DFT results

r²SCAN + SOC run on Cs3Sr2PaO6 [C2/m] finished: r2SCAN gap with SOC = 3.01 eV
r²SCAN + SOC run on antiferroelectric NH4H2PO4 finished: r2SCAN gap with SOC = 5.99 eV [expt.: NH4H2PO4 (I-42d): optical gap 6.8 eV (approximate one-photon absorption edge)]
r²SCAN + SOC run on Tl2Pd3PtS6 [P-3m1] finished: r2SCAN gap with SOC = 0.87 eV
r²SCAN + SOC run on KLi2AcCl6 [R3] finished: r2SCAN gap with SOC = 5.51 eV
r²SCAN + SOC run on Cs4SnSiSe6 [Cm] finished: r2SCAN gap with SOC = 2.20 eV
r²SCAN + SOC run on Na2Pb2US6 [C2/m] finished: r2SCAN gap with SOC = 0.73 eV
r²SCAN + SOC run on ZnCl2 [P42/nmc] finished: r2SCAN gap with SOC = 4.45 eV
r²SCAN + SOC run on TlAg(SO4)2 [C2/m] finished: r2SCAN gap with SOC = 1.19 eV
r²SCAN + SOC run on C9H13NO6 [P2_1] finished: r2SCAN gap with SOC = 5.70 eV
r²SCAN + SOC run on CsNaReH9 [Pnma] finished: r2SCAN gap with SOC = 5.37 eV
r²SCAN + SOC run on C18H15Cl2NO3 [P-1] finished: r2SCAN gap with SOC = 2.52 eV
r²SCAN + SOC run on GeSbSe [C2/m] finished: r2SCAN gap with SOC = 0.23 eV